With r2SCAN and r2SCAN+rVV10, we obtain for C6H4MoN6O8Zn2 (I-42m) a largest component of the Pockels tensor of 0.55 pm/V, a maximum electro-optic figure of merit n³r of 1.96 pm/V and a highest n³r normalized by the relative permittivity in the field direction of 0.56 pm/V.

With r2SCAN, we obtain for InGa3N4 (Cm) a largest component of the Pockels tensor of 0.97 pm/V, a maximum electro-optic figure of merit n³r of 14.8 pm/V and a highest n³r normalized by the relative permittivity in the field direction of 1.29 pm/V.

With r2SCAN and r2SCAN+rVV10, we obtain for IrSF (P3m1) a largest component of the Pockels tensor of 5.72 pm/V, a maximum electro-optic figure of merit n³r of 171 pm/V and a highest n³r normalized by the relative permittivity in the field direction of 17.6 pm/V.

With r2SCAN, we obtain for Na3AsS3 (P213) a largest component of the Pockels tensor of 0.33 pm/V, a maximum electro-optic figure of merit n³r of 2.79 pm/V, a highest n³r normalized by the relative permittivity in the field direction of 0.28 pm/V and an optical refractive index of 2.037.

With r2SCAN and r2SCAN+rVV10, we obtain for BiScSe3 (R3m) a largest component of the Pockels tensor of 17.0 pm/V, a maximum electro-optic figure of merit n³r of 396 pm/V and a highest n³r normalized by the relative permittivity in the field direction of 35.7 pm/V.

Calculations on TlNO2 (P3121) with r2SCAN yield a largest component of the Pockels tensor of 3.43 pm/V, a maximum electro-optic figure of merit n³r of 28.6 pm/V and a highest n³r normalized by the relative permittivity in the field direction of 1.51 pm/V.

With r2SCAN, we obtain for Cu3VSe2S2 (Cmm2) a largest component of the Pockels tensor of 0.58 pm/V, a maximum electro-optic figure of merit n³r of 11.3 pm/V and a highest n³r normalized by the relative permittivity in the field direction of 1.49 pm/V.

Calculations on Ag3TaSe4 (P-43m) with r2SCAN and r2SCAN+rVV10 yield a largest component of the Pockels tensor of 0.30 pm/V, a maximum electro-optic figure of merit n³r of 3.57 pm/V, a highest n³r normalized by the relative permittivity in the field direction of 0.65 pm/V and an optical refractive index of 2.274.

Calculations on In4AsP3 (P-43m) with r2SCAN and r2SCAN+rVV10 yield a largest component of the Pockels tensor of 3.06 pm/V, a maximum electro-optic figure of merit n³r of 100 pm/V, a highest n³r normalized by the relative permittivity in the field direction of 7.64 pm/V and an optical refractive index of 3.202.

Calculations on Sn3GeSe4 (Pm) with r2SCAN and r2SCAN+rVV10 yield a largest component of the Pockels tensor of 3.68 pm/V, a maximum electro-optic figure of merit n³r of 203 pm/V and a highest n³r normalized by the relative permittivity in the field direction of 7.25 pm/V.

Calculations on MgAl2O4 (P3m1) with r2SCAN yield a largest component of the Pockels tensor of 0.13 pm/V, a maximum electro-optic figure of merit n³r of 0.66 pm/V and a highest n³r normalized by the relative permittivity in the field direction of 0.08 pm/V.

With r2SCAN, we obtain for Cu3VTe2S2 (Cmm2) a largest component of the Pockels tensor of 1.45 pm/V, a maximum electro-optic figure of merit n³r of 36.4 pm/V and a highest n³r normalized by the relative permittivity in the field direction of 3.84 pm/V.

With r2SCAN, we obtain for Mg2GaPN4 (Pmn21) a largest component of the Pockels tensor of 0.53 pm/V, a maximum electro-optic figure of merit n³r of 5.27 pm/V and a highest n³r normalized by the relative permittivity in the field direction of 0.58 pm/V.

With r2SCAN and r2SCAN+rVV10, we obtain for CdZn4Te4Se (Imm2) a largest component of the Pockels tensor of 4.40 pm/V, a maximum electro-optic figure of merit n³r of 91.8 pm/V and a highest n³r normalized by the relative permittivity in the field direction of 8.92 pm/V.

Calculations on Li4Ta3NbO12 (R3) with r2SCAN yield a largest component of the Pockels tensor of 26.4 pm/V, a maximum electro-optic figure of merit n³r of 270 pm/V and a highest n³r normalized by the relative permittivity in the field direction of 8.56 pm/V.

With r2SCAN, we obtain for CdZnS2 (P-4m2) a largest component of the Pockels tensor of 2.99 pm/V, a maximum electro-optic figure of merit n³r of 38.5 pm/V and a highest n³r normalized by the relative permittivity in the field direction of 4.28 pm/V.